{"formula": "NiAgAl2", "sg": "Fm-3m", "xc": "EAM (force field)", "cell volume V [Å³]": 254.4, "number of atoms in the cell": 16}